First-principles data

Crystal & Space group & Theory & Electronic DOS at the Fermi energy [per eV per atom] \\
\hline
MnIn2PaO6 & R3, #146 & r2SCAN+U & 0.37 \\
PdBr3F & C2/m & DFT-r2SCAN & 0.21 \\
Ba8NiAu2 & C2/m, #12 & DFT-r2SCAN & 0.86 \\
ScNiAl4 & Cmcm, #63 & DFT-r2SCAN & 0.32 \\